First-principles data

Boltzmann equation in the hybrid HSE06 gives Rh2O3(II)-type indium oxide a HSE06 BTE fraction of phonon thermal conductivity arising from intermode tunneling at 300 K of 4.00 %, a HSE06 Boltzmann-transport lattice thermal conductivity anisotropy (highest/lowest direction) at 300 K of 1.01, a phonon thermal conductivity κ_ph in the direction where it is lowest, from the Boltzmann equation with HSE06 at 300 K of 10.82 W/mK, a mean frequency-normalised phonon linewidth at 300 K from HSE06 Boltzmann transport of 2.00 % and an average lattice thermal conductivity at 300 K (HSE06) of 10.9 W/mK. In experiments on In2O3 (Ia-3), the thermal conductivity is 10 W/(m K) (300 K).